crystal  symmetry  system  theory  remark  result  measured
indium(III) telluride  I41md, tetragonal  Sn_In, at the allowed chemical potentials that minimize its formation energy  r2SCAN+rVV10 with HSE06 band edges  -  ΔH_f (E_F = E_VBM + E_g/2) 0.76 eV  -
beta-ruthenium tetraphosphide  P-1, triclinic  -  r²SCAN  -  stiffness coefficient c11 271 GPa; stiffness coefficient c12 101 GPa; stiffness coefficient c13 97.4 GPa; stiffness coefficient c22 276 GPa; stiffness coefficient c23 96.6 GPa; stiffness coefficient c33 275 GPa  -
B6 Ni21 Ti2  Fm-3m, cubic  -  r²SCAN  -  V_zz(Ti) 0.00 ×10²¹ V/m²; V_zz(B) 0.28 ×10²¹ V/m²; EFG asymmetry (B) 0.00; magnitude of the B quadrupole coupling constant 0.270 MHz; highest ν_NQR(B) 0.135 MHz  -
diamond cubic silicon  Fd-3m, cubic  (C_i + Pt_Si) complex  r²SCAN  Pt_Si–C_i can rearrange into a lower defect; at or just beyond a band edge in HSE06  (-1/-2) CTL above the VBM 0.75 eV  -
AuCr3O8  C2/m  -  r2SCAN+U  -  energy separation to the next valence band of the same spin 0.18 eV  -
Mn1 Na3 S8 V3  R-3m, rhombohedral  -  r²SCAN  -  net magnetic moment μ 0.60 μB/atom  -
Al1.5Rh0.5O3  R-3c, rhombohedral  substitutionally disordered alloy  r²SCAN  -  enthalpy of mixing 42.3 meV per atom; regular-solution coefficient of the mixing energy 0.564 eV per shared site; mass per unit volume 5.13 g/cc; deviation from Vegard's law, (V − V_Vegard)/V_Vegard 0.7 %  -
In1 La1 Mg1 Zn2  I-4m2, tetragonal  -  HSE06  -  DOS near E_F (about ±0.4 eV) 0.443 states/eV per atom  -
C9H15NO8  P21, monoclinic  -  r2SCAN+rVV10  -  Bader volume averaged over C sites 7.1 Å³; Bader volume averaged over H sites 4.3 Å³; Bader volume averaged over O sites 16.2 Å³; Bader volume averaged over N sites 10.1 Å³  -
O6 Ru1 Sr2 Tm1  P21/c, monoclinic  -  r²SCAN  -  maximum atomic-sphere spin moment excluding 4f moments 1.59 μB; avg. spin splitting (VBM − 1 eV to VBM) 0.012 eV; average spin splitting in the lowest 1 eV of unoccupied states 0.007 eV; ΔE (lowest non-altermagnetic order minus lowest altermagnetic order) -0.9 meV per magnetic atom  -
Cu1 Eu1  Pm-3m, cubic  -  r²SCAN  -  shear modulus μ 20.6 GPa; Young's modulus (Y) 53.0 GPa; Poisson's ratio σ 0.29; mass per unit volume 7.64 g/cc; bulk modulus B 41.7 GPa; A_U 0.15  -
CaAcZn2  Fm-3m  (110) surface  r²SCAN  -  γ_surf 0.79 J/m2  -
Ge1 Si4 Sn3  R3m, rhombohedral  biaxially strained by -1% in the (0001) plane  PET-OMAD-S (machine-learned potential)  -  lowest optical phonon frequency at Γ (imaginary shown as negative) 19.90 cm^-1  -
Al1 As1 Ga1 Sb1  Pmc21, orthorhombic  biaxially strained by +0.5% in the (100) plane  PET-MAD-S 1.6+D3(BJ) (machine-learned potential)  -  lowest optical phonon frequency at Γ (imaginary shown as negative) 56.23 cm^-1  -
low clinoferrosilite (ferrous metasilicate)  -  -  r2SCAN+U  -  Néel temperature T_N 23 K; mean-field ordering temperature 50 K; paramagnetic Curie–Weiss temperature 34 K; spin wave (SW) bandwidth W_SW 12 meV; largest spin-wave velocity 0.52 km s⁻¹; minimum magnon velocity v_min 0.41 km s⁻¹  FeSiO3 (orthoferrosilite, Pbca): Néel temperature 38 K (synthetic, approximate), Curie-Weiss temperature 27.4 K
Mg1 Sr1 Te2  R-3m, rhombohedral  -  r2SCAN+rVV10  -  magnitude of the Mg quadrupole coupling constant 0.858 MHz; highest ν_NQR(Mg) 0.257 MHz; V_zz(Te) -2.50 ×10²¹ V/m²; EFG asymmetry (Te) 0.00  -